Computed values

Q: What does r2SCAN+rVV10 give for Zn15RhTe16 (space group I-42m)?
A: The unit cell volume is 1787 Å³ and the number of atoms in the cell is 64.

Q: What does r²SCAN give for TiO (space group P-62m)?
A: The unit cell volume (6 atoms) is 61.50 Å³.

Task: estimate the r²SCAN result for Mg7Bi (space group P-6m2).
Answer: unit cell volume (Z = 1) 187.0 Å³ and volume per atom 23.37 Å³

Task: estimate the GGA-PBEsol result for trigonal K2Fr4I5Cl (space group P-3m1).
Answer: unit cell volume 603.4 Å³ and number of formula units Z 1

Q: What does vdW-DF-cx give for 1T-platinum disulfide (space group P-3m1)?
A: The unit cell volume is 52.49 Å³ and the number of atoms in the cell is 3.

Task: estimate the r²SCAN result for tetragonal NaK2OBr (space group P4/mmm).
Answer: unit cell volume 125.2 Å³, number of formula units Z 1 and volume per atom 25.03 Å³

Q: What does r²SCAN give for monoclinic Zn9Ni3Zr (space group C2/m)?
A: The unit cell volume (26 atoms) is 352.6 Å³.

Task: estimate the r²SCAN result for hexagonal PtMg3La3Ge2 (space group P-62m).
Answer: unit cell volume (Z = 1) 219.7 Å³

Q: What does HSE give for monoclinic yttrium(III) selenide (space group C2/c)?
A: The unit cell volume is 575.6 Å³ and the number of atoms in the cell is 20.

Task: estimate the r²SCAN result for hexagonal In2CdGeO6 (space group P-6m2).
Answer: unit cell volume 131.4 Å³, number of formula units Z 1 and volume per atom 13.14 Å³

Q: What does PET-OMat-S (machine-learned potential) give for cubic AgPdAu2 (space group F-43m)?
A: The unit cell volume is 276.5 Å³ and the number of formula units Z is 4.

Q: What does r2SCAN+rVV10 give for monoclinic C12H14I2N2Zn (space group C2/c)?
A: The unit cell volume is 1448 Å³ and the number of atoms in the cell is 124.

Task: estimate the r²SCAN result for tetragonal Zn3Ni8GeSi12 (space group I-4m2).
Answer: unit cell volume 636.5 Å³, number of atoms in the cell 48 and volume per atom 13.26 Å³

Task: estimate the WC result for orthorhombic barium trisulfide (space group Aea2).
Answer: unit cell volume (Z = 4) 436.7 Å³

Q: What does r²SCAN give for A15 AuV3 (space group Pm-3n)?
A: The unit cell volume is 113.4 Å³ and the number of atoms in the cell is 8.

Q: What does PBE+D3(BJ) give for hexagonal cadmium sulfide (space group P63/mmc)?
A: The unit cell volume (Z = 2) is 82.40 Å³.

Q: What does GGA-PBEsol give for monoclinic Bi2Ba2O2TeS2 (space group C2/m)?
A: The unit cell volume (18 atoms) is 474.1 Å³ and the volume per atom is 26.34 Å³.

Task: estimate the GGA-PBE result for monoclinic InScY6N8 (space group C2/m).
Answer: unit cell volume 452.1 Å³ and number of formula units Z 2

Task: estimate the GAM result for tetragonal Cu4Ti3 (space group I4/mmm).
Answer: unit cell volume (Z = 2) 202.6 Å³

Q: What does EAM (force field) give for CoNi (space group Pm-3m)?
A: The unit cell volume (2 atoms) is 22.12 Å³.

Q: What does r²SCAN give for Y2NiIn2Sn4 (space group Cmmm)?
A: The unit cell volume (18 atoms) is 434.2 Å³ and the volume per atom is 24.12 Å³.

Task: estimate the r2SCAN+D3(BJ)-ATM result for tetragonal ordered In0.8Ga0.2As0.8Sb0.2 (space group I-4m2).
Answer: unit cell volume (20 atoms) 564.5 Å³ and volume per atom 28.22 Å³

Task: estimate the r²SCAN result for orthorhombic Li2CsH3 (space group Cmcm).
Answer: unit cell volume 439.4 Å³, number of atoms in the cell 24 and volume per atom 18.31 Å³

Q: What does GGA-PBEsol give for Au2AlGaS4 (space group I-4)?
A: The unit cell volume is 329.1 Å³, the number of atoms in the cell is 16 and the volume per atom is 20.57 Å³.

Q: What does DFT-LDA give for hexagonal TiSc2O (space group P63/mmc)?
A: The unit cell volume is 119.7 Å³, the number of formula units Z is 2 and the volume per atom is 14.96 Å³.

Q: What does r²SCAN give for tetragonal ZnMn (space group P4/mmm)?
A: The unit cell volume is 28.52 Å³ and the number of formula units Z is 1.

Task: estimate the r2SCAN+rVV10 result for triclinic Cs8CrO5N9F (space group P1).
Answer: unit cell volume 563.8 Å³ and number of formula units Z 1

Task: estimate the r²SCAN result for LiPaN2 (space group I41/amd).
Answer: unit cell volume (Z = 4) 222.9 Å³

Task: estimate the r2SCAN+rVV10 result for monoclinic NiIrZr (space group P21/m).
Answer: unit cell volume (Z = 2) 94.29 Å³

Task: estimate the r²SCAN result for NaAu2Al (space group P63/mmc).
Answer: unit cell volume 153.0 Å³ and number of formula units Z 2

Q: What does r²SCAN give for orthorhombic ordered Sr0.5Ca0.5SnO3 (space group Pmc21)?
A: The unit cell volume (20 atoms) is 256.8 Å³.

Task: estimate the r2SCAN+rVV10 result for hexagonal rubidium (space group P63/mmc).
Answer: unit cell volume (10 atoms) 923.3 Å³ and volume per atom 92.33 Å³